Computed values

- Cs<sub>2</sub>NiC<sub>3</sub>N<sub>3</sub> in I-4, no. 82: DFT-r2SCAN cell volume V 1059 Å³, number of formula units Z 4
- B2 CoGa in Pm-3m: DFT (LDA) cell volume V 22.14 Å³, number of atoms in the cell 2
- NaNdS<sub>2</sub>O<sub>8</sub> in P-1, no. 2: DFT-r2SCAN cell volume V 306.7 Å³, number of atoms in the cell 24, volume per atom 12.78 Å³
- Sn<sub>2</sub>SiGe<sub>3</sub>Se<sub>12</sub> in P1, no. 1: DFT-r2SCAN cell volume V (18 atoms) 520.4 Å³, volume per atom 28.91 Å³
- Na3PuTi2S6 in C2/m: DFT-r2SCAN cell volume V (24 atoms) 485.3 Å³
- In<sub>2</sub>Ca<sub>5</sub> in R-3m, no. 166: DFT-r2SCAN cell volume V (hexagonal axes) 702.9 Å³, number of formula units Z 3
- AlMn<sub>10</sub>Si<sub>9</sub>N<sub>20</sub> in I-4, no. 82: DFT-r2SCAN cell volume V (80 atoms) 847.2 Å³, volume per atom 10.59 Å³
- TiRhAu in C2/c: DFT-PBEsol cell volume V (Z = 4) 182.7 Å³, volume per atom 15.23 Å³
- LiRbH<sub>2</sub>Br<sub>4</sub> in I222, no. 23: DFT-r2SCAN cell volume V (16 atoms) 437.4 Å³
- NbTa<sub>2</sub>N<sub>3</sub> in P-6m2, no. 187: PET-OMAD-S (machine-learned potential) cell volume V 63.89 Å³, number of atoms in the cell 6
- LaCsS<sub>2</sub> in R-3m, no. 166: DFT-r2SCAN cell volume V (hexagonal axes) 394.9 Å³, number of formula units Z 3, volume per atom 32.91 Å³
- Ga<sub>5</sub>PAs<sub>4</sub> in I-4, no. 82: MACE-MPA-0 (machine-learned potential) cell volume V 460.5 Å³, number of formula units Z 2
- green phase BaTm2CuO5: PBE0 cell volume V (36 atoms) 473.4 Å³
- Ba<sub>3</sub>P<sub>3</sub>O<sub>10</sub>Cl in Pca2<sub>1</sub>, no. 29: DFT-PBEsol cell volume V (Z = 4) 1116 Å³, volume per atom 16.41 Å³
- GaInIr in Pnma, no. 62: DFT-r2SCAN cell volume V 205.3 Å³, number of atoms in the cell 12
- Cu<sub>2</sub>RbSi in Cmmm, no. 65: r2SCAN+rVV10 cell volume V 184.4 Å³, number of atoms in the cell 8
- AgPtRhNb in I-4m2, no. 119: DFT (LDA) cell volume V (Z = 2) 120.8 Å³
- RbZn<sub>4</sub>P<sub>2</sub>Bi in R-3m, no. 166: DFT-r2SCAN cell volume V (hexagonal axes, 24 atoms) 562.9 Å³, volume per atom 23.46 Å³
- Ba2SiAsP in Pmmn: r2SCAN+rVV10 cell volume V (10 atoms) 296.1 Å³
- SnMgP in R-3m, no. 166: DFT-r2SCAN cell volume V (hexagonal axes) 474.6 Å³, number of atoms in the cell 18, volume per atom 26.37 Å³
- ZnBaGe in P6<sub>3</sub>/mmc, no. 194: DFT-HSE06 cell volume V 167.8 Å³, number of formula units Z 2, volume per atom 27.97 Å³
- ZnMoZrHf in F-43m, no. 216: PET-OMAD-S (machine-learned potential) cell volume V (Z = 4) 283.5 Å³
- ZrMgGe in I4/mmm, no. 139: DFT-PBE cell volume V 231.0 Å³, number of formula units Z 4
- FeZn<sub>2</sub>Si in Fm-3m, no. 225: SevenNet-l3i5 (machine-learned potential) (remark: not the ground state) cell volume V 226.6 Å³, number of atoms in the cell 16